Computed values

ScNbSi2O8 (space group I-4m2) was studied in DFT (r2SCAN), where its F_vib(50 K) equals 90 meV per atom, its F_vib(100 K) equals 90 meV per atom, its F_vib(200 K) equals 84 meV per atom, its F_vib(298 K) equals 73 meV per atom, its F_vib(600 K) equals 8 meV per atom and its F_vib(1000 K) equals -130 meV per atom.

Within r²SCAN+rVV10, RePCl9 (space group P-1, triclinic) is found to have a F_vib(50 K) of 39 meV per atom, a F_vib(100 K) of 34 meV per atom, a F_vib(200 K) of 14 meV per atom, a F_vib(298 K) of -15 meV per atom, a F_vib(600 K) of -147 meV per atom and a F_vib(1000 K) of -380 meV per atom.

In5IrLa (space group P4/mmm, tetragonal) was studied in DFT (r2SCAN), where its F_vib(50 K) equals 19 meV per atom, its F_vib(100 K) equals 12 meV per atom, its F_vib(200 K) equals -16 meV per atom, its F_vib(298 K) equals -56 meV per atom, its F_vib(600 K) equals -222 meV per atom and its F_vib(1000 K) equals -502 meV per atom.

Within r²SCAN+rVV10, C9H9Br2CuN2 (space group C2/m, monoclinic) is found to have a F_vib(50 K) of 197 meV per atom, a F_vib(100 K) of 195 meV per atom, a F_vib(200 K) of 187 meV per atom, a F_vib(298 K) of 175 meV per atom, a F_vib(600 K) of 118 meV per atom and a F_vib(1000 K) of 5 meV per atom.

CaNiGe2O6 (space group C2/c) was studied in r²SCAN+U, where its F_vib(50 K) equals 71 meV per atom, its F_vib(100 K) equals 70 meV per atom, its F_vib(200 K) equals 62 meV per atom, its F_vib(298 K) equals 46 meV per atom, its F_vib(600 K) equals -36 meV per atom and its F_vib(1000 K) equals -200 meV per atom.

PbRa2O4 (space group I4/mmm, tetragonal) was studied in DFT (r2SCAN), where its F_vib(50 K) equals 39 meV per atom, its F_vib(100 K) equals 35 meV per atom, its F_vib(200 K) equals 15 meV per atom, its F_vib(298 K) equals -14 meV per atom, its F_vib(600 K) equals -144 meV per atom and its F_vib(1000 K) equals -374 meV per atom.

Fe8N (space group I4/mmm, tetragonal) was studied in DFT (r2SCAN), where its F_vib(50 K) equals 48 meV per atom, its F_vib(100 K) equals 47 meV per atom, its F_vib(200 K) equals 36 meV per atom, its F_vib(298 K) equals 15 meV per atom, its F_vib(600 K) equals -87 meV per atom and its F_vib(1000 K) equals -280 meV per atom.

tetragonal Lu2Ge2O7 was studied in DFT (r2SCAN), where its F_vib(50 K) equals 70 meV per atom, its F_vib(100 K) equals 68 meV per atom, its F_vib(200 K) equals 58 meV per atom, its F_vib(298 K) equals 41 meV per atom, its F_vib(600 K) equals -47 meV per atom and its F_vib(1000 K) equals -218 meV per atom.

Within DFT (r2SCAN), MoB3 (space group R-3m, rhombohedral) is found to have a F_vib(50 K) of 103 meV per atom, a F_vib(100 K) of 103 meV per atom, a F_vib(200 K) of 99 meV per atom, a F_vib(298 K) of 91 meV per atom, a F_vib(600 K) of 37 meV per atom and a F_vib(1000 K) of -84 meV per atom.

Within DFT (r2SCAN), AuCuF6 (space group P21/c, monoclinic) is found to have a F_vib(50 K) of 48 meV per atom, a F_vib(100 K) of 45 meV per atom, a F_vib(200 K) of 32 meV per atom, a F_vib(298 K) of 10 meV per atom, a F_vib(600 K) of -98 meV per atom and a F_vib(1000 K) of -299 meV per atom.

Within DFT (r2SCAN), KCrSnS4 (space group Pm) is found to have a F_vib(50 K) of 38 meV per atom, a F_vib(100 K) of 35 meV per atom, a F_vib(200 K) of 20 meV per atom, a F_vib(298 K) of -6 meV per atom, a F_vib(600 K) of -126 meV per atom and a F_vib(1000 K) of -343 meV per atom.

Mn5Si3-type V5Si3 was studied in DFT (r2SCAN), where its F_vib(50 K) equals 53 meV per atom, its F_vib(100 K) equals 52 meV per atom, its F_vib(200 K) equals 43 meV per atom, its F_vib(298 K) equals 25 meV per atom, its F_vib(600 K) equals -68 meV per atom and its F_vib(1000 K) equals -249 meV per atom.

MnZn2AgSe4 (space group I-42m, tetragonal) was studied in DFT (r2SCAN), where its F_vib(50 K) equals 25 meV per atom, its F_vib(100 K) equals 19 meV per atom, its F_vib(200 K) equals -6 meV per atom, its F_vib(298 K) equals -42 meV per atom, its F_vib(600 K) equals -195 meV per atom and its F_vib(1000 K) equals -459 meV per atom.

Within DFT (r2SCAN), V3Sn (space group Pm-3n) is found to have a F_vib(50 K) of 36 meV per atom, a F_vib(100 K) of 34 meV per atom, a F_vib(200 K) of 20 meV per atom, a F_vib(298 K) of -5 meV per atom, a F_vib(600 K) of -124 meV per atom and a F_vib(1000 K) of -340 meV per atom.

AlCuSeS (space group Cc, monoclinic) was studied in DFT (r2SCAN), where its F_vib(50 K) equals 40 meV per atom, its F_vib(100 K) equals 37 meV per atom, its F_vib(200 K) equals 20 meV per atom, its F_vib(298 K) equals -6 meV per atom, its F_vib(600 K) equals -128 meV per atom and its F_vib(1000 K) equals -347 meV per atom.

Within r²SCAN+rVV10, beta-Bi2Pd is found to have a F_vib(50 K) of 10 meV per atom, a F_vib(100 K) of -1 meV per atom, a F_vib(200 K) of -39 meV per atom, a F_vib(298 K) of -89 meV per atom, a F_vib(600 K) of -289 meV per atom and a F_vib(1000 K) of -614 meV per atom.